{"formula": "Li31ZnO(CN2)15(OH)", "sg": "Cm", "xc": "derived from HSE06, and from the study of self-trapping (r2SCAN+rVV10, with the carrier's self-interaction removed), with any spin-orbit correction", "theoretical band gap, with any spin-orbit shift, less the depth of the self-trapped hole's level [eV]": 2.66}